{"formula": "tetragonal copper indium sulfide (103)/tetragonal silver gallium sulfide (103) interface, lattice match 2", "xc": "r2SCAN+rVV10", "remark": "not checked against measurements", "valence band offset Ev(CuInS2) − Ev(AgGaS2) [eV]": 0.69, "conduction band offset Ec(CuInS2) − Ec(AgGaS2) [eV]": -0.54}
{"formula": "trigonal Mo2HfO8", "sg": "P-31c", "case": "substitutional chlorine impurity at the oxygen site, atomic position 12i: 0.05, 0.36, 0.8", "xc": "HSE06", "trap level Et − Ev (+1/0) [eV]": 3.50, "trap depth Ec − Et (+1/0) [eV]": 1.17}
{"formula": "monoclinic PtSmF7", "sg": "P2_1/c", "xc": "r2SCAN", "E_f [eV atom⁻¹]": -2.85}
{"formula": "tetragonal Cu4Sr2GeP3", "sg": "P-4m2", "xc": "r2SCAN", "principal EFG component Vzz at the Sr site [×10²¹ V/m²]": 2.22, "Sr quadrupolar asymmetry parameter ηQ": 0.61, "Sr NQCC (absolute value) [MHz]": 16.4, "highest zero-field quadrupole resonance frequency of the Sr nuclei [MHz]": 2.65, "principal EFG component Vzz at the Ge site [×10²¹ V/m²]": -20.2, "Ge quadrupolar asymmetry parameter ηQ": 0.00}
{"formula": "monoclinic Sr2Ge3O8", "sg": "C2/m", "xc": "r2SCAN", "calculated E_gap [eV]": 3.51}
{"formula": "hexagonal AlCuHf", "sg": "P-62m", "xc": "r2SCAN", "average Bader volume of Hf [Å³]": 15.0, "average Bader volume of Cu [Å³]": 22.2, "average Bader volume of Al [Å³]": 10.9}
{"formula": "LiCo6Ge6", "sg": "P-31m", "xc": "PBEsol", "DOS near EF (about ±0.4 eV) [states/eV per atom]": 0.784}
{"formula": "orthorhombic Pu2Rb2Br7", "sg": "Cmmm", "xc": "r2SCAN+rVV10", "site-projected magnetic moment of Pu [μ_B]": 5.24}
{"formula": "cubic inverse Heusler GaRhMn2", "xc": "r2SCAN", "net magnetization [μB/atom]": 0.17}
{"formula": "monoclinic Sr2LiAtO6", "sg": "C2/m", "xc": "r2SCAN", "density of states effective mass for electrons [mₑ]": 0.79, "300 K effective density of conduction-band states NC [per cm³]": 1.8e+19, "energy distance from the lowest conduction band to the next [eV]": 4.41, "effective mass (holes) [mₑ]": 2.3, "mh* (DOS) [mₑ]": 6.9, "valence-band effective DOS at 300 K [per cm³]": 4.5e+20}
{"formula": "Hf2ZrRh", "sg": "P4/mmm", "xc": "r2SCAN", "Hf 5d partial density of states at the Fermi level per eV per Hf atom": 0.87, "Zr 4d partial density of states at the Fermi level per eV per Zr atom": 0.64, "Rh 4d partial density of states at the Fermi level per eV per Rh atom": 0.58}
{"formula": "orthorhombic GaZn2Pt2Ti", "sg": "Pmc2_1", "xc": "r2SCAN", "CIELAB lightness": 77, "CIE 1976 a* coordinate": -1, "CIELAB b* (+ yellow, − blue)": -2, "chroma C*": 2}
{"formula": "tetragonal Pt3CoCa2Si4", "sg": "P-4m2", "xc": "r2SCAN", "E_f [eV atom⁻¹]": -0.90}
{"formula": "TaCu3", "sg": "Pm-3m", "xc": "HSE12", "DOS near EF (about ±0.2 eV) [states/eV per atom]": 0.746, "avg. Fermi velocity vF [10⁵ m/s]": 3.216, "c11 [GPa]": 122.3, "c12 [GPa]": 170.6, "c44 [GPa]": 49.97}
{"formula": "tetragonal Zr2MgY", "sg": "P4mm", "xc": "r2SCAN", "400–700 nm absorption cross section per volume of a sphere in water in the small-particle limit [μm²/μm³]": 18, "700–1350 nm absorption cross section per volume of a sphere in water in the small-particle limit [μm²/μm³]": 4.6}
{"formula": "monoclinic Sn2SeS", "sg": "P2_1/m", "xc": "r2SCAN+rVV10", "occupied S 3p band center relative to the valence band maximum [eV]": -3.36}
{"formula": "trigonal HfCu2As2", "sg": "P-3m1", "xc": "HSE06", "DOS near EF (about ±0.4 eV) [states/eV per atom]": 0.108}
{"formula": "SrRhAs", "sg": "P213", "xc": "r2SCAN", "net magnetization [μB/atom]": 0.00}
{"formula": "orthorhombic ZnMg3Te4", "sg": "Pmn2_1", "xc": "HSE06", "net magnetization [μB/atom]": 0.00}
{"formula": "orthorhombic KHg(CN)2Cl·H2O", "sg": "Pnma", "xc": "r2SCAN+rVV10 shifted to the HSE06 gap", "direct absorption onset at α = 1 μm⁻¹ [eV]": 4.34, "calculated energy difference ΔE (absorption onset minus band gap) [eV]": 0.15, "direct absorption onset at α = 10 μm⁻¹ [eV]": 5.02, "direct absorption coefficient at 589 nm [per μm]": 0.00, "photovoltaic efficiency limit of a 0.5 μm film from direct optical transitions [%]": 0.0}
{"formula": "rhombohedral UY6O12", "sg": "R-3", "xc": "r2SCAN", "one-dimensional r.m.s. amplitude of vibration of yttrium atoms at 0 K [Å]": 0.035, "one-dimensional r.m.s. amplitude of vibration of uranium atoms at 0 K [Å]": 0.024, "one-dimensional r.m.s. amplitude of vibration of oxygen atoms at 0 K [Å]": 0.057}
{"formula": "SrGaTaO5", "sg": "C2/c", "xc": "an estimate of Ce³⁺'s light (r2SCAN+U ΔSCF and a learned potential's force constants, scaled to measurement)", "estimated Ce³⁺ 5d→4f emission energy [eV]": 3.21}
{"formula": "monoclinic UO2(H2AsO4)2·H2O", "sg": "C2/c", "xc": "r2SCAN and r2SCAN+rVV10", "electronic part of the relative permittivity (εel)": 3.03, "real part of the refractive index": 1.74, "birefringence Δn": 0.038, "sub-bandgap reflectance": 0.073, "electronic polarizability αe [Å³ per formula unit]": 20.1, "highest LO frequency of the IR-active modes [cm^-1]": 3758}
{"formula": "trigonal AgCo3Ir2", "sg": "P3m1", "xc": "PBEsol", "DOS near EF (about ±0.2 eV) [states/eV per atom]": 1.142, "spin polarisation near the Fermi level [%]": -9.82, "maximum atom-resolved spin moment [μ_B]": 1.760}
{"formula": "monoclinic AlFeCs2Se4", "sg": "C2", "xc": "r2SCAN+rVV10 shifted to the HSE06 gap", "calculated energy difference ΔE (absorption onset minus band gap) [eV]": 0.10, "direct absorption onset at α = 10 μm⁻¹ [eV]": 2.69, "direct absorption coefficient at 589 nm [per μm]": 0.00, "photovoltaic efficiency limit of a 0.5 μm film from direct optical transitions [%]": 11.4}
{"formula": "LiAlSi3C4", "sg": "Pmn21", "xc": "r2SCAN", "atomic volume [Å³/atom]": 10.1}
{"formula": "orthorhombic Zn2Ba", "sg": "Imma", "case": "substitutional lanthanum impurity at the barium site, sublattice concentration 1/8", "xc": "HSE06", "energy of substitution [eV]": -0.36}
{"formula": "triclinic Nb2VCr2N5", "sg": "P1", "case": "atomic ordering with Cm symmetry", "xc": "HSE06", "DOS near EF (about ±0.4 eV) [states/eV per atom]": 0.126, "spin polarisation near the Fermi level [%]": -28.34, "maximum atom-resolved spin moment [μ_B]": 2.584}
{"formula": "hexagonal AlInV4C2", "sg": "P-6m2", "case": "substitutional gallium impurity at the indium site, sublattice concentration 1/4", "xc": "PBEsol", "DOS near EF (about ±0.4 eV) [states/eV per atom]": 0.590}
{"formula": "SnZr2C MAX phase", "xc": "PBEsol+SOC", "maximum phonon energy [meV]": 72}
{"formula": "Y2ZrPt9", "sg": "P4/mmm", "xc": "r2SCAN", "remark": "metallic, and in good metals electrons carry most of the heat", "bulk-to-shear modulus ratio": 2.35, "longitudinal sound velocity vL [km/s]": 4.35, "vt [km/s]": 2.27, "mean sound velocity vm [km/s]": 2.54, "Debye temperature [K]": 295, "κph,min [W/(m K)]": 0.75}
{"formula": "monoclinic NbTeSeI2", "sg": "C2/m", "case": "atomically thin sheet, 2-layer", "xc": "HSE06+D3", "cleavage energy [J m⁻²]": 0.19}